Computed values

[r²SCAN] ZnPbP14 in Pnma: unit-cell volume = 1372 Å³, number of atoms in the cell = 64
[GGA-PBEsol] Sc2RuAu in Fm-3m: unit-cell volume (Z = 4) = 275.4 Å³
[GGA-PBEsol] Mo4GaSiC2 in P-6m2, hexagonal: unit-cell volume (8 atoms) = 102.7 Å³, volume per atom = 12.84 Å³
[r2SCAN+rVV10] Hf2MoIn in Fm-3m: unit-cell volume (Z = 4) = 311.8 Å³, volume per atom = 19.49 Å³
[r²SCAN] Rb2CuAuCl6 in I4/mmm: unit-cell volume = 532.3 Å³, number of atoms in the cell = 20
[r2SCAN+rVV10] CaSn3S4 in Cmc2_1, orthorhombic: unit-cell volume (32 atoms) = 762.9 Å³
[GGA-PBEsol] Au2HgSnS3Te in Cm, monoclinic: unit-cell volume (Z = 2) = 409.1 Å³, volume per atom = 25.57 Å³
[PBE0] TlAgTe2 in I-4m2, tetragonal: unit-cell volume = 235.3 Å³, number of formula units Z = 2
[GGA-PBE] Au3In3N2Bi2 in P4mm, tetragonal: unit-cell volume = 221.6 Å³, number of atoms in the cell = 10
[r2SCAN+D3(BJ)-ATM+SOC] AlSF in P4/nmm, tetragonal: unit-cell volume = 80.32 Å³, number of formula units Z = 2
[PET-MAD-S 1.6 (machine-learned potential)] RuCuAl4 in P2_1/m, monoclinic: unit-cell volume (Z = 2) = 193.0 Å³
[r²SCAN] CaSn6Os2F6 in Fm-3m, cubic: unit-cell volume (Z = 4) = 1140 Å³
[MACE-MPA-0 (machine-learned potential)] Mn2Fe2N in Cmmm, orthorhombic: unit-cell volume (Z = 2) = 103.3 Å³
[r2SCAN+U+rVV10] MgO in Fm-3m: unit-cell volume (Z = 4) = 73.84 Å³
[r²SCAN] EuRhSiH in P4/nmm: unit-cell volume (Z = 2) = 131.1 Å³
[r²SCAN] LuGaO3 in R-3, rhombohedral: unit-cell volume (hexagonal axes, 30 atoms) = 345.3 Å³
[r2SCAN+rVV10] ZrS2 in Fm-3m: unit-cell volume (12 atoms) = 242.9 Å³
[r2SCAN+rVV10] Mg2InSbTe2 in Pmn21: unit-cell volume (Z = 2) = 407.0 Å³
[M06-SX] HfO2 in P42/nmc: unit-cell volume (6 atoms) = 65.90 Å³, volume per atom = 10.98 Å³
[GGA-PBEsol] In2GaSb3 in Imm2, orthorhombic: unit-cell volume (Z = 2) = 390.3 Å³
[GGA-PBEsol] Ag3Cu3Sn2 in Pmm2, orthorhombic: unit-cell volume = 129.1 Å³, number of atoms in the cell = 8
[GGA-PBEsol] Ca2Mg3InZn6 in I4mm, tetragonal: unit-cell volume = 467.6 Å³, number of atoms in the cell = 24
[PET-OMat-S (machine-learned potential)] K2BiAsSnS6 in P3, trigonal: unit-cell volume = 305.9 Å³, number of formula units Z = 1, volume per atom = 27.81 Å³
[r²SCAN] K3Ga2N3 in Cmcm, orthorhombic: unit-cell volume = 746.2 Å³, number of atoms in the cell = 32
[r²SCAN] SrAuTeO6 in C2, monoclinic: unit-cell volume (Z = 2) = 264.6 Å³
[rev-vdW-DF2] SiP in R-3m: unit-cell volume (hexagonal axes, 12 atoms) = 244.9 Å³, volume per atom = 20.41 Å³
[GGA-PBEsol] In4PbSiP4 in Amm2, orthorhombic: unit-cell volume = 467.0 Å³, number of formula units Z = 2, volume per atom = 23.35 Å³
[PET-OMAD-S (machine-learned potential)] CdIn2SnAs4 in I-42m, tetragonal: unit-cell volume (16 atoms) = 450.6 Å³
[GGA-PBEsol] Sn2OF5 in C2/m, monoclinic: unit-cell volume (32 atoms) = 447.9 Å³, volume per atom = 14.00 Å³
[r2SCAN+D3(BJ)] Al2BP3 in Imm2, orthorhombic: unit-cell volume (12 atoms) = 205.5 Å³
[MACE-MPA-0 (machine-learned potential)] Be2Mg5ZnS8 in C2: unit-cell volume = 649.2 Å³, number of atoms in the cell = 32
[r²SCAN] BaP2O6 in P212121: unit-cell volume = 506.2 Å³, number of atoms in the cell = 36